Simulation summary

Calculations on orthorhombic metaboric acid (H3B3O6) with r²SCAN+rVV10 yield a mean Bader basin volume (H) of 1.6 Å³, a mean Bader basin volume (B) of 1.5 Å³ and a mean Bader basin volume (O) of 17.1 Å³.

Calculations on PtSi (P63/mmc, No. 194) with r2SCAN yield a permittivity at 633 nm (ε1) of -4.5 and a permittivity at 633 nm (ε2) of 15.

With r2SCAN, we obtain for scotlandite (PbSO3) an electrons per atom (filled shells, Pb 6s) of 2.0, a band centre from the valence band top (filled shells, Pb 6s) of -5.97 eV, an electrons per atom (filled shells, Pb 6p) of 0.9, a band centre from the valence band top (filled shells, Pb 6p) of -4.07 eV, an electrons per atom (filled shells, S 3p) of 2.1 and a band centre from the valence band top (filled shells, S 3p) of -5.68 eV.

With r2SCAN, we obtain for PuTiO3Cl (C2/m, No. 12) a magnetisation of 0.61 T.

With r²SCAN+rVV10, we obtain for K2RaSnPo4 (I-42m, No. 121) an electron mass (in the ab plane) of 0.36 m_e and an electron mass (along c) of 0.31 m_e.

With r2SCAN, we obtain for ScCd2Sn (P4/mmm, No. 123) a mean Bader basin volume (Sc) of 12.8 Å³, a mean Bader basin volume (Cd) of 22.7 Å³ and a mean Bader basin volume (Sn) of 28.6 Å³.

Calculations on KAgCuBr5 (C2/c, No. 15) with HSE06 yield a calculated band gap of 0.71 eV.

With r2SCAN, we obtain for Zn2Al2S5 (P21, No. 4) a highest polar longitudinal frequency of 511 cm-1.

With r²SCAN+rVV10 shifted to the HSE06 gap, we obtain for Na3MgIn3Br8 (R-3m, No. 166) an onset of direct absorption at 1 per μm of 3.74 eV, a calculated onset above band gap of 0.89 eV, an onset of direct absorption at 10 per μm of 3.80 eV, a direct absorption at 589 nm of 0.00 per μm and an efficiency of an ideal solar cell 0.5 μm thick by direct absorption of 0.3 %.

With r2SCAN, we obtain for zinc-blende GaN (F-43m, No. 216) a gap slope with pressure of 34.2 meV/GPa, a calculated gap slope with log volume of -6.72 eV, a calculated least direct gap slope with log volume of -6.72 eV and a hydrostatic bulk modulus of 197 GPa. As measured, it has a pressure slope of the gap of 43 meV/GPa (zincblende). As measured, GaN (4-coordinated) has a bulk modulus of 189 GPa.

With r²SCAN+rVV10, we obtain for Ca6PtSb2 (P-62m, No. 189) a states at the Fermi level of 0.46 per eV per atom.

With PBEsol, we obtain for Na3Ag3As2 (R-3m, No. 166) (under uniaxial strain of +1.2% in the [1-100] direction) a volume of 22.7 Å³/atom.

With r2SCAN, we obtain for CaRu2B2 (I4/mmm, No. 139) a mean Bader charge (Ca) of 1.46 e, a mean Bader charge (Ru) of -0.44 e and a mean Bader charge (B) of -0.29 e.

Calculations on MnRhP (P-62m, No. 189) with r2SCAN yield an electrons per atom (filled shells, Mn 3d) of 5.6, a band centre from the Fermi level (filled shells, Mn 3d) of -3.19 eV, an electrons per atom (filled shells, Rh 4d) of 8.3, a band centre from the Fermi level (filled shells, Rh 4d) of -3.63 eV, an electrons per atom (filled shells, P 3p) of 3.8 and a band centre from the Fermi level (filled shells, P 3p) of -5.48 eV.

Calculations on Mg5CoO6 (C2/m, No. 12) with r²SCAN+U yield an isochoric specific heat at 298 K of 0.813 J/(g K).

Calculations on Sn2Te3 (Pnma, No. 62) with r²SCAN+rVV10 yield an electrons per atom (filled shells, Sn 5s) of 1.7, a band centre from the Fermi level (filled shells, Sn 5s) of -6.49 eV, an electrons per atom (filled shells, Sn 5p) of 2.1, an electrons per atom (filled shells, Te 5s) of 1.8, a band centre from the Fermi level (filled shells, Te 5s) of -11.23 eV and an electrons per atom (filled shells, Te 5p) of 4.2.

With r2SCAN, we obtain for Hf2V3Ge (P63/mmc, No. 194) a reflectance (450 nm) of 50 %, a reflectance (550 nm) of 51 %, a reflectance (633 nm) of 54 % and a reflectance (650 nm) of 55 %.

With HSE06 with spin–orbit coupling, we obtain for holes in Mg2SeS (I-42d) a Seebeck coefficient at 600 K (doping 1e+18 per cm³) of 748 μV/K, a Seebeck coefficient at 600 K (doping 1e+19 per cm³) of 550 μV/K, a Seebeck coefficient at 600 K (doping 1e+20 per cm³) of 354 μV/K and a Seebeck coefficient at 600 K (doping 1e+21 per cm³) of 172 μV/K.

Calculations on Ca4PTe2Cl (I4/mmm, No. 139) with PBEsol yield a volume of 28.4 Å³/atom.

With r2SCAN, we obtain for the (111) surface of Zr2Be3Si (Fmmm) a work function of 4.21 eV.

With LDA, we obtain for VIrRhCo (Pmmm) (at 8 GPa) a volume of 12.0 Å³/atom.

Calculations on H in an interstitial position in SrSnV2O8 (C2/c, No. 15) with r²SCAN with HSE06 band edges yield a transition level above valence band (+1/0) of 3.59 eV and a transition level below conduction band (+1/0) of 1.27 eV.

With r2SCAN, we obtain for K3Sr2PaO6 (C2/m, No. 12) a hole mass (at 16° from [10−1]) of 6.4 m_e, a hole mass (along b) of 8.4 m_e and a hole mass (at 13° from [101]) of 14 m_e.

With r²SCAN+D3(BJ)-ATM, we obtain for BiSF (P63mc, No. 186) a calculated band gap of 1.98 eV.

With PBEsol with spin–orbit coupling, we obtain for YTaB4 (P6/mmm, No. 191) a plasma energy (a) of 4.7 eV and a plasma energy (c) of 3.5 eV.

With r2SCAN, we obtain for SrCaAu10 (Pmmm, No. 47) a reflectance (450 nm) of 49 %, a reflectance (550 nm) of 59 %, a reflectance (633 nm) of 66 % and a reflectance (650 nm) of 64 %.

With TASK, we obtain for BaSrGe (F-43m, No. 216) (in the unit cell of BaSrSi) a calculated band gap of 0.80 eV.

Calculations on MgCrSnCl6 (Cc, No. 9) with r²SCAN+U+rVV10 yield a sizes of spin moments (with spin-orbit coupling, Cr) of 3.44 μB and a net spin moment (with spin-orbit coupling) of 4.00 μB per formula unit.

With r²SCAN with spin–orbit coupling, we obtain for Li2SnSe3 (Cc, No. 9) a undoped conductivity over relaxation time (best conducting, 900 K) of 0.00036 ×10¹⁸ per Ω m s, a undoped conductivity over relaxation time (second, 900 K) of 0.00013 ×10¹⁸ per Ω m s and a undoped conductivity over relaxation time (third, 900 K) of 7.7e-05 ×10¹⁸ per Ω m s.

With HSE06, we obtain for Li2CdGeS3Se (Cm, No. 8) a calculated smallest direct gap of 3.011 eV, a shear modulus (Hill average) of 19.29 GPa, a Young's modulus (Hill average) of 50.15 GPa, a Poisson's ratio (Hill average) of 0.300, a longitudinal speed of sound in a polycrystal of 4.374 km/s and a transverse speed of sound in a polycrystal of 2.337 km/s.

Calculations on Ba2AuScO6 (Fm-3m, No. 225) with HSE06 yield an electronic permittivity of 5.36, a refractive index of 2.31, a birefringence of 0.000, a reflectance below the gap of 0.157 and an electronic polarisability of 19.4 Å³ per formula unit.

With r2SCAN, we obtain for ScZrRuZn (P4mm, No. 99) a plasma frequency of 4.01 eV, a rms Fermi velocity of 4.09 ×10⁵ m/s, a resistivity times mean free path of 14.0 ×10⁻¹⁶ Ω m², a lowest plasma frequency of 3.93 eV, a highest plasma frequency of 4.15 eV and a resistivity times mean free path along best axis of 13.8 ×10⁻¹⁶ Ω m².